First-principles data

- CaAl (space group Cmcm, No. 63): DFT (r2SCAN) N_3d(E$_F$) of Ca in states/(eV·Ca atom) 0.55, N_3p(E$_F$) of Al in states/(eV·Al atom) 0.51
- Y3MnTe (space group P21/m): DFT (r2SCAN) (remark: With all its spins parallel, the crystal lies 150 meV per spin above this order in r2SCAN+rVV10, which is far less than in the model. So its spins don't follow the model, and none of these values can be relied on) lowest spin-wave speed c$_{min}$ 41 km/s
- Na$_2$AgMnCl$_5$ (space group Cmc2$_1$, No. 36): r²SCAN+U shifted to the HSE06 gap threshold energy for direct absorption of 1 per micrometer 4.86 eV, calculated offset of the absorption onset above the band gap 0.58 eV, threshold energy for direct absorption of 10 per micrometer 5.93 eV, α$_{dir}$(589 nm) 0.00 per μm, maximum theoretical PV efficiency for a 0.5-micrometer-thick absorber (direct absorption only) 0.0 %
- niobium hemicarbide (space group P$\bar{3}$m1, No. 164): DFT (PBEsol) logarithmically averaged phonon energy ħω_log 16.3 meV, London magnetic penetration depth of the defect-free crystal 73 nm, clean-limit coherence length 1210 nm, λ⟨ω²⟩ 386 meV²
- potassium metaperiodate (space group I4$_1$/a, No. 88), oxygen vacancy defect, in equilibrium with the phases into which the crystal would decompose: r²SCAN with HSE06 band edges (remark: further charges may be stable) charge-state +1 formation energy (E$_F$ at the VB maximum) -1.23 eV, charge-state 0 formation energy (E$_F$ at the VB maximum) 0.01 eV
- Cs$_3$RbCr$_2$Br$_9$ (space group P$\bar{3}$m1, No. 164): hybrid DFT (HSE06) calculated energy gap 0.5 eV
- Pd$_3$AuP$_8$ (space group R$\bar{3}$, No. 148): DFT (r2SCAN) Fermi-level density of states g(E$_F$) in the presence of SOC 0.43 per eV per atom
- ordered BaSi$_{0.25}$Ge$_{0.75}$ (space group Cm, No. 8): rev-vdW-DF2 electronic DOS in a window of about ±0.2 eV centered on the Fermi energy 0.352 states/eV per atom
- TlGd$_2$Cu$_3$S$_5$ (space group Cmcm, No. 63): DFT (r2SCAN) formation energy per atom -1.3 eV/atom
- Ag$_2$Sc$_2$ZrS$_6$ (space group P$\bar{3}$1m, No. 162): DFT (r2SCAN) mean atomic volume 21 Å3/atom
- Ir$_2$NbGe$_2$ (space group I4/mmm, No. 139): DFT (r2SCAN) formation energy per atom -0.1 eV/atom
- Na$_2$HfSeO$_6$ (space group R$\bar{3}$, No. 148), on the lattice of Na2HfTeO6: MACE-MPA-0 (machine-learned potential) (remark: without LO-TO splitting) highest phonon wavenumber at q = 0 (without LO–TO splitting) 670 cm-1